{"formula": "C10H22O2Sn", "sg": "P-1", "case": "119Sn Mössbauer spectrum", "xc": "r2SCAN+rVV10", "isomer shift against CaSnO3 or SnO2 (Sn) [mm/s]": 3.10, "quadrupole splitting (Sn) [mm/s]": 2.24, "field gradient Vzz (Sn) [×10²¹ V/m²]": -26.8, "field gradient's asymmetry (Sn)": 0.19}
{"formula": "InSbS", "sg": "C2/m", "case": "hydrogen at an interstitial site (H_i)", "xc": "HSE06", "transition level above valence band (+1/-1) [eV]": 0.93, "transition level below conduction band (+1/-1) [eV]": 0.48}
{"formula": "YMg3AsP2", "sg": "P6_3mc", "xc": "r2SCAN+rVV10", "net magnetic moment [μB/atom]": 0.00}
{"formula": "perovskite SrBiO3", "case": "positive charge carriers (holes)", "xc": "r2SCAN + spin-orbit coupling", "remark": "The undoped crystal's own electrons and holes change the coefficient by 10 μV/K or more up to 10¹⁸ per cm³ at 600 K and up to 10¹⁹ at 900 K, and the second set's often at heavier doping and lower temperature too. Those values, of which some even have their sign reversed, hang on the gap, and on giving electrons and holes the same relaxation time. r2SCAN usually makes a gap too narrow. HSE06 gives these bands a gap of 1.06 eV", "Seebeck coefficient at 300 K (doping 1e+18 per cm³) [μV/K]": 644, "Seebeck coefficient at 300 K (doping 1e+19 per cm³) [μV/K]": 446, "Seebeck coefficient at 300 K (doping 1e+20 per cm³) [μV/K]": 249, "Seebeck coefficient at 300 K (doping 1e+21 per cm³) [μV/K]": 81}
{"formula": "La2MnRh3Sn4", "sg": "P-4m2", "xc": "r2SCAN", "states at the Fermi level [per eV per atom]": 0.59}
{"formula": "Fe4Pd15Bi", "sg": "P4/mmm", "xc": "r2SCAN", "states at Fermi level with spin-orbit coupling [per eV per atom]": 0.44}
{"formula": "Yb5Ni4Sn10", "sg": "P4/mbm", "xc": "r2SCAN", "field gradient Vzz (Ni) [×10²¹ V/m²]": -2.89, "field gradient's asymmetry (Ni)": 0.25, "quadrupole coupling size (Ni) [MHz]": 11.3, "highest NQR line (Ni) [MHz]": 5.73}
{"formula": "TlCuMnS2", "sg": "I-4m2", "xc": "the RPA on the spins' coupling (on r2SCAN+U's orbitals)", "lead of parallel spins by the RPA [meV per magnetic atom]": -98, "coupling across one anion by the RPA [meV]": -24.5}
{"formula": "VSiO3", "sg": "C2/c", "case": "temp. 300 K", "xc": "r2SCAN+U", "median free path (heat carriers) [nm]": 84, "median speed (heat carriers) [km/s]": 4.1, "median lifetime (heat carriers) [ps]": 16}
{"formula": "Tl2ZnSiSe4", "sg": "I-42m", "xc": "HSE06", "calculated band gap [eV]": 0.97}
{"formula": "CsHg2F5", "sg": "Immm", "xc": "r2SCAN", "calculated least direct gap with spin-orbit coupling [eV]": 2.23}
{"formula": "Li6Hf2Zr5TiNi8In6Pb2", "sg": "R3m", "xc": "HSE06", "calculated band gap [eV]": 0.41}
{"formula": "Ti4Co5Zn", "sg": "P4/mmm", "xc": "r2SCAN", "mean Bader basin volume (Ti) [Å³]": 9.7, "mean Bader basin volume (Co) [Å³]": 15.7, "mean Bader basin volume (Zn) [Å³]": 12.3}
{"formula": "Ba2CaPd3Sb4", "sg": "P-4m2", "xc": "r2SCAN+rVV10", "shear modulus [GPa]": 23.2, "Young's modulus [GPa]": 62.4, "Poisson ratio": 0.34, "density [g/cm³]": 7.06, "hydrostatic bulk modulus [GPa]": 66.5, "universal anisotropy index": 0.11}
{"formula": "Ba4SrSb3O12", "sg": "Im-3m", "xc": "r2SCAN", "mean interband ε2 from 800 to 2500 nm": 0.06}
{"formula": "ErVO4", "sg": "I4_1/amd", "case": "temp. 300 K", "xc": "r2SCAN", "lattice thermal conductivity within one 100 nm grain (a) [W/(m K)]": 4.9, "lattice thermal conductivity within one 100 nm grain (b) [W/(m K)]": 4.9, "lattice thermal conductivity within one 100 nm grain (c) [W/(m K)]": 6.4}
{"formula": "GaAl4As4Sb", "sg": "Imm2", "case": "+1.5% biaxial strain parallel to (001)", "xc": "LC-ωPBE", "remark": "doubtful: the k-mesh, or the interpolation on it, may be too coarse", "calculated smallest direct gap [eV]": 7.116}
{"formula": "Mg5In3N4", "sg": "P-3m1", "case": "without spin polarization", "xc": "r2SCAN", "density [g/cm³]": 4.67, "cohesive energy [eV/atom]": 3.42, "states at Fermi level [per eV per atom]": 0.115}
{"formula": "RbReCl6", "sg": "R-3", "xc": "SevenNet-0 (machine-learned potential)", "lowest optical phonon at the zone centre (negative if imaginary) [cm⁻¹]": 25.68}
{"formula": "Rb3LiSc2Cl9", "sg": "P-3m1", "xc": "r2SCAN+rVV10", "volume [Å³/atom]": 25.5}
{"formula": "PbGe2Br6", "sg": "R-3m", "case": "neutral Ge-on-Pb antisite, 36-atom cell", "xc": "HSE06", "remark": "doubtful: the cells may differ in a second way, such as a distortion that only some of them made, so their differences needn't come from the stated change", "calculated widest gap near the Fermi level [eV]": 2.935, "calculated gap between filled and empty levels [eV]": 2.935}
{"formula": "Ba2MnScSe5", "sg": "Cmc2_1", "xc": "r2SCAN+rVV10", "states at the Fermi level [per eV per atom]": 0.27}
{"formula": "Ag2Ga2TeSe3", "sg": "C2", "case": "gallium vacancy (VGa)", "xc": "r2SCAN+rVV10 with HSE06 band edges", "remark": "further charges may be stable", "unpaired electrons (charge +2)": 1, "unpaired electrons (charge 0)": 1, "unpaired electrons (charge -1)": 2, "unpaired electrons (charge -2)": 1, "unpaired electrons (charge -3)": 0.00}
{"formula": "RbKCoO3", "sg": "P2_1/m", "xc": "r2SCAN + spin-orbit coupling", "orbital moments (spins along b, Co) [μB]": 0.043}
{"formula": "HfNb2Ga4", "sg": "I4/mmm", "xc": "r2SCAN", "states at the Fermi level per eV per atom of its element (Hf 5d)": 0.40, "states at the Fermi level per eV per atom of its element (Nb 4d)": 0.42, "states at the Fermi level per eV per atom of its element (Ga 4s)": 0.014, "states at the Fermi level per eV per atom of its element (Ga 4p)": 0.059}
{"formula": "Ir2Cu2Ni", "sg": "R-3m", "xc": "r2SCAN", "remark": "without LO-TO splitting", "highest zone-center phonon frequency [cm-1]": 276}
{"formula": "AlSiP3", "sg": "Pnma", "case": "(100) surface, ending in 3 P over Al2Si2, from the bulk band edges", "xc": "r2SCAN", "surface ionization energy [eV]": 5.55}
{"formula": "V2Ir3Zn", "sg": "P4/mmm", "xc": "r2SCAN", "bulk modulus [GPa]": 255}
{"formula": "CaAl9ZrO15(BO3)", "sg": "P6_3/m", "case": "temp. 300 K", "xc": "r2SCAN", "lattice thermal conductivity [W/(m K)]": 6.4, "isotopically pure lattice thermal conductivity [W/(m K)]": 6.5, "lattice thermal conductivity in 100 nm grains [W/(m K)]": 4.7, "lattice thermal diffusivity [mm²/s]": 2.2, "isochoric heat capacity [MJ/(m³ K)]": 2.88, "heat capacity weighted anharmonic linewidth percent of frequency": 1.3}
{"formula": "Pt2AgB", "sg": "R-3m", "xc": "r2SCAN", "states at the Fermi level per eV per atom of its element (Pt 5d)": 0.19, "states at the Fermi level per eV per atom of its element (Ag 4d)": 0.040, "states at the Fermi level per eV per atom of its element (B 2p)": 0.26}
{"formula": "diamond (C)", "case": "uniaxial strain ∥ [110]: -1%", "xc": "r2SCAN", "lowest optical phonon at the zone centre (negative if imaginary) [cm⁻¹]": 1322, "mean lattice thermal conductivity at 300 K [W/(m K)]": 2436, "mean lattice thermal conductivity at 300 K with a single isotope of each element [W/(m K)]": 3482, "experimental value": "unstrained C (diamond, Fd-3m): thermal conductivity 2000 W/(m K)"}
{"formula": "B1 CaSe", "xc": "r2SCAN+rVV10", "distance to the next valence band [eV]": 0.00}